Simulation summary

When AgAu (space group #6) is calculated with EAM (force field), the cell volume V is 101.0 Å³, the number of formula units Z is 3 and the volume per atom is 16.83 Å³.

We ran PBE+D3(BJ) on NbWS3Te (space group P3m1) and found that its cell volume V (6 atoms) is 116.8 Å³.

We ran r2SCAN+D3(BJ) on YInSe2S (space group Cm) and found that its cell volume V (20 atoms) is 550.3 Å³.

When MoSnSSe3 (space group #6) is calculated with rVV10, the cell volume V is 145.8 Å³ and the number of formula units Z is 1.

We ran DFT-PBEsol on CdSe (space group P63/mmc) and found that its cell volume V is 90.15 Å³, its number of atoms in the cell is 4 and its volume per atom is 22.54 Å³.

We ran DFT-r2SCAN on TiRb2F4Cl2 (space group #12) and found that its cell volume V is 381.4 Å³, its number of formula units Z is 2 and its volume per atom is 21.19 Å³.

We ran DFT-PBEsol on BiSnHgSb (space group #24) and found that its cell volume V (Z = 4) is 574.3 Å³.

We ran PET-OMat-S (machine-learned potential) on SiGe (space group #194) (remark: doubtful: it relaxed to a cell whose proportions differ from the given one's by over 8%) and found that its cell volume V is 73.69 Å³, its number of formula units Z is 2 and its volume per atom is 18.42 Å³.

When Nb3Ta2TiN6 (space group #156) is calculated with DFT-PBEsol, the cell volume V (12 atoms) is 125.6 Å³ and the volume per atom is 10.47 Å³.

When Ni3Fe2Mn (space group #123) is calculated with DFT-PBE, the cell volume V (Z = 1) is 68.19 Å³.

When HPTeO5 (space group #2) is calculated with DFT-r2SCAN, the cell volume V (Z = 2) is 205.3 Å³.

When NpB2C (space group #166) is calculated with DFT-PBEsol, the cell volume V (hexagonal axes) is 383.7 Å³ and the number of formula units Z is 9.